With r2SCAN, we obtain for CdThTeO6 (space group P-31c, no. 163) an in-plane electron effective mass m*ab of 0.56 mₑ and an effective electron mass in the c direction of 0.62 mₑ. Calculations on Na2SrU2O7 (space group I4/mmm) with r2SCAN+U yield an in-plane electron effective mass m*ab of 3.7 mₑ. Calculations on Pr2NF3 (space group C2/m, no. 12) with r2SCAN yield an electron m* (∥ b) of 2.1 mₑ, an effective mass mn* for electrons 6° away from the c axis of 2.2 mₑ and an effective mass of electrons at an angle of 6° to the normal of the (100) plane of 3.9 mₑ. Calculations on Pd2AuF8 (space group C2/m, no. 12) with r2SCAN yield an electron m* (∥ b) of 0.54 mₑ, an electron effective mass at 6° from the a axis of 6.4 mₑ and an electron effective mass me* at 6° from the (001) normal of 16 mₑ. With r2SCAN+rVV10, we obtain for Tl2HgSnS4 (space group I-42m) an in-plane electron effective mass m*ab of 0.67 mₑ and an effective electron mass in the c direction of 0.45 mₑ. Calculations on RuBi4Br2 (space group C2/m, no. 12) with r2SCAN+rVV10 yield an electron effective mass me* at 16° from the (001) normal of 0.31 mₑ, an electron m* (∥ b) of 0.58 mₑ and an electron effective mass at 16° from the a axis of 2.2 mₑ. Calculations on KCoTeO6 (space group P312, no. 149) with r2SCAN+U yield an in-plane electron effective mass m*ab of 6.1 mₑ and an effective electron mass in the c direction of 18 mₑ. With r2SCAN+rVV10, we obtain for BaAuScSe3 (space group Cmcm, no. 63) an effective electron mass in the a direction of 0.47 mₑ, an effective electron mass in the c direction of 2.6 mₑ and an electron m* (∥ b) of 2.9 mₑ. Calculations on Er3BeCrS7 (space group P63) with r2SCAN yield an in-plane electron effective mass m*ab of 9.7 mₑ and an effective electron mass in the c direction of 1.3 mₑ. Calculations on Cs2TlTaO4 (space group Imm2, no. 44) with r2SCAN yield an effective electron mass in the a direction of 0.60 mₑ, an electron m* (∥ b) of 1.1 mₑ and an effective electron mass in the c direction of 3.0 mₑ. With r2SCAN, we obtain for RbO2H2F (space group P-421m, no. 113) an in-plane electron effective mass m*ab of 4.7 mₑ and an effective electron mass in the c direction of 0.48 mₑ. Calculations on La2ScAlS6 (space group P21/c, no. 14) with r2SCAN yield an electron effective mass me* at 2° from the (001) normal of 0.90 mₑ, an electron m* (∥ b) of 1.2 mₑ and an electron effective mass at 2° from the a axis of 2.0 mₑ. With r2SCAN+U, we obtain for Li4CoAlO6 (space group C2, no. 5) an electron m* (∥ b) of 4.9 mₑ, an electron effective mass perpendicular to the bc plane of 11 mₑ and an effective electron mass in the c direction of 22 mₑ. Calculations on MnTaO4 (space group P2/c) with r2SCAN+U yield an effective electron mass at 13° to the [10−1] direction of 1.1 mₑ, an effective electron mass at 17° to the [101] direction of 2.2 mₑ and an electron m* (∥ b) of 2.5 mₑ. With r2SCAN, we obtain for K10PbHf3Mo12O48 (space group R-3, no. 148) an in-plane electron effective mass m*ab of 7.3 mₑ. With r2SCAN+rVV10, we obtain for C5H6Cl2HgI2N2 (space group P-1, no. 2) an effective electron mass at 3° to the [01−1] direction of 0.76 mₑ, an effective electron mass at 11° to the [111] direction of 3.0 mₑ and an effective mass of electrons at an angle of 17° to the normal of the (100) plane of 7.0 mₑ. Calculations on LiCuSnO4 (space group C2/m) with r2SCAN yield an electron m* (∥ b) of 3.8 mₑ, an effective electron mass at 7° to the [10−1] direction of 28 mₑ and an electron effective mass me* at 27° from the (001) normal of 36 mₑ. With r2SCAN+rVV10, we obtain for MgCdBr4 (space group R-3m, no. 166) an in-plane electron effective mass m*ab of 0.33 mₑ and an effective electron mass in the c direction of 0.49 mₑ. With r2SCAN+U+rVV10, we obtain for Mn(NH3)2F2 (space group C2/m, no. 12) an effective electron mass at 7° to the [10−1] direction of 0.48 mₑ, an electron effective mass me* at 29° from the (001) normal of 0.53 mₑ and an electron m* (∥ b) of 0.56 mₑ. Calculations on C10H9N3O3 (space group P-1, no. 2) with r2SCAN+rVV10 yield an effective electron mass at 19° to the [110] direction of 1.9 mₑ, an effective electron mass at 8° to the [1−10] direction of 4.2 mₑ and an electron effective mass me* at 2° from the (001) normal of 20 mₑ. With r2SCAN+rVV10, we obtain for Li2MgSnBr6 (space group R3, no. 146) an in-plane electron effective mass m*ab of 0.63 mₑ and an effective electron mass in the c direction of 3.6 mₑ. Calculations on CmZn3As3 (space group R-3, no. 148) with r2SCAN yield an in-plane electron effective mass m*ab of 0.34 mₑ and an effective electron mass in the c direction of 1.7 mₑ. With r2SCAN+U, we obtain for Sr3Fe2TeO9 (space group P-3c1, no. 165) an in-plane electron effective mass m*ab of 3.1 mₑ and an effective electron mass in the c direction of 9.3 mₑ. Calculations on Dion–Jacobson layered perovskite RbSr2Ta3O10 with r2SCAN yield an in-plane electron effective mass m*ab of 0.30 mₑ.